Calculations on B substituting for C in Ti3AuC (space group Pm-3m) (1 in 8) with HISS yield a density of states within about 0.4 eV of the Fermi energy of 0.253 states/eV per atom.